Simulation summary

Formula; Symmetry; Theory; Spin moment of Gd [μB]
GdCd4O(BO3)3; Cm; BEEF-vdW; 6.81